We ran r2SCAN on the titanium vanadium oxide TiVO3 (No. 148) and found that its cell volume V (hexagonal axes) is 308.4 Å³ and its number of formula units Z is 6.
We ran r2SCAN on the lithium calcium germanide LiCaGe3 (No. 164) and found that its cell volume V is 212.3 Å³ and its number of atoms in the cell is 10.
We ran r²SCAN+U on iron dioxide (FeO2) (No. 141) and found that its cell volume V (24 atoms) is 280.1 Å³.
When Cu3Au-type PdCu3 is calculated with PBE, the cell volume V (Z = 1) is 51.48 Å³.
When the lead tin telluride PbSnTe2 (No. 51) is calculated with optB88-vdW, the cell volume V (8 atoms) is 282.6 Å³.
We ran r2SCAN on BaYGa2 (P4/mmm) and found that its cell volume V (Z = 1) is 111.0 Å³.
When Ti4Se7S (Cm) is calculated with r²SCAN+rVV10, the cell volume V is 530.6 Å³, the number of formula units Z is 2 and the volume per atom is 22.11 Å³.
We ran r2SCAN on intermetallic LiAl3 (No. 139) and found that its cell volume V (Z = 2) is 128.5 Å³.
We ran SevenNet-l3i5 (machine-learned potential) on the zinc platinum oxide ZnPtO3 (No. 63) and found that its cell volume V is 215.4 Å³ and its number of atoms in the cell is 20.
When UHfNb2C4 (R3m) is calculated with r2SCAN, the cell volume V (hexagonal axes, 24 atoms) is 298.6 Å³ and the volume per atom is 12.44 Å³.
We ran PBEsol on TiVCN (R3m) and found that its cell volume V (hexagonal axes, 12 atoms) is 108.9 Å³ and its volume per atom is 9.077 Å³.
We ran rev-vdW-DF2 on NbWSe4 (C2/m) and found that its cell volume V is 508.8 Å³, its number of atoms in the cell is 24 and its volume per atom is 21.20 Å³.
When Ca2P2O7·H2O (No. 14) is calculated with r2SCAN, the cell volume V (Z = 4) is 649.6 Å³.
We ran vdW-DF3-opt1 on B-niobium pentoxide (No. 15) and found that its cell volume V is 334.2 Å³ and its number of formula units Z is 4.
We ran PBEsol on intermetallic Pd3AuCu2Sn8 (No. 6) and found that its cell volume V (14 atoms) is 292.1 Å³.
When intermetallic RuSn (No. 221) is calculated with WC, the cell volume V (Z = 1) is 33.50 Å³.
We ran LDA+SOC on In6Sb3Te2Se (No. 12) and found that its cell volume V (Z = 2) is 639.7 Å³ and its volume per atom is 26.66 Å³.
When GeSSe (P2/m) is calculated with optB88-vdW, the cell volume V (6 atoms) is 132.2 Å³ and the volume per atom is 22.03 Å³.
We ran PBEsol on intermetallic TaW2Mo2 (No. 12) and found that its cell volume V (Z = 2) is 158.8 Å³.
When intermetallic PdFe (No. 221) is calculated with PBEsol (remark: not the ground state), the cell volume V is 27.13 Å³ and the number of atoms in the cell is 2.
When the cobalt nickel silicide CoNiSi4 (No. 123) is calculated with PET-OMAD-S (machine-learned potential), the cell volume V (Z = 1) is 75.95 Å³ and the volume per atom is 12.66 Å³.
We ran MS1 on V6NiPt (Pm-3) and found that its cell volume V (Z = 1) is 104.7 Å³.
We ran r²SCAN+rVV10 on the thallium hafnium selenide Tl4HfSe4 (No. 12) and found that its cell volume V (Z = 2) is 508.9 Å³.
We ran GFN1-xTB (tight binding) on wurtzite AlAs (P63mc) and found that its cell volume V is 86.76 Å³, its number of atoms in the cell is 4 and its volume per atom is 21.69 Å³.
When NaCl-type yttrium arsenide is calculated with LDA, the cell volume V (Z = 4) is 185.9 Å³ and the volume per atom is 23.24 Å³.
We ran PBEsol on Zr3V3C4 (P3m1) and found that its cell volume V (Z = 1) is 129.0 Å³ and its volume per atom is 12.90 Å³.
When the sodium palladium oxide Na2Pd3O4 (No. 71) is calculated with r2SCAN, the cell volume V is 219.2 Å³ and the number of formula units Z is 2.
When GeTi3O8 (R3m) is calculated with rigid-ion Morse (force field), the cell volume V (hexagonal axes, Z = 3) is 814.8 Å³ and the volume per atom is 22.63 Å³.
We ran r2SCAN on the scandium rhodium boride ScRh3B (No. 221) and found that its cell volume V is 68.73 Å³ and its number of formula units Z is 1.
When stannite copper zinc germanium selenide (No. 121) is calculated with CAM-B3LYP, the cell volume V is 357.2 Å³, the number of atoms in the cell is 16 and the volume per atom is 22.32 Å³.
We ran r²SCAN+rVV10 on KCaCl3 (R3c) and found that its cell volume V (hexagonal axes, Z = 6) is 865.8 Å³.
When AgCuZnGeTe4 (No. 82) is calculated with PET-MAD-S 1.6 (machine-learned potential), the cell volume V (16 atoms) is 463.1 Å³.